compound, symmetry, method, shear modulus [GPa], Young's modulus [GPa], Poisson ratio, density [g/cm³], hydrostatic bulk modulus [GPa], universal anisotropy index
Sc4CBiSb, Cmcm, r2SCAN, 44.2, 112, 0.26, 5.79, 78.5, 0.92